Ta4PtP [P4/mcc] by r2SCAN meta-GGA => volume of the conventional unit cell 197.6 Å³, number of formula units Z 2
Gd2Fe6Be11 [R-3m, rhombohedral] by r2SCAN meta-GGA => conventional cell volume (hexagonal axes) 644.7 Å³, number of formula units Z 3
Hf2Ti2N [Cmmm, orthorhombic] by DFT (PBEsol) (remark: doubtful: it relaxed to a cell whose proportions differ from the given one's by over 8%) => cell volume 161.7 Å³, number of formula units Z 2
fcc silver by DFT (PBE) => unit-cell volume (4 atoms) 71.18 Å³, volume per atom 17.79 Å³